DFT-r2SCAN gives Na2CdS2 [P3m1] a conventional cell volume of 110.7 Å³, a number of formula units Z of 1 and a volume per atom of 22.15 Å³.
DFT-r2SCAN predicts that CuAlCl4 [I-4] has a unit cell volume (Z = 2) of 295.5 Å³ and a volume per atom of 24.63 Å³.
DFT-PBEsol gives BaAl2ZrO6 [R32] a unit cell volume (hexagonal axes, 30 atoms) of 325.0 Å³ and a volume per atom of 10.83 Å³.
SevenNet-l3i5 (machine-learned potential) predicts that SrYAl2Ga2 [Imm2] has a unit cell volume (12 atoms) of 258.7 Å³.
DFT-r2SCAN gives VRhSn [F-43m] a volume of the conventional unit cell of 217.6 Å³, a number of formula units Z of 4 and a volume per atom of 18.13 Å³.
GFN1-xTB (tight binding) predicts that AlB3N4 [Pmm2] (remark: doubtful: it relaxed to a cell whose proportions differ from the given one's by over 8%) has a volume of the conventional unit cell of 92.16 Å³ and a number of formula units Z of 1.
r²SCAN+U+rVV10 predicts that MoBrCl3 [P-1] has a volume of the conventional unit cell of 258.1 Å³ and a number of atoms in the cell of 10.
revTPSS gives Ti2NbGe2Si4 [C222] a volume of the conventional unit cell of 258.6 Å³ and a number of atoms in the cell of 18.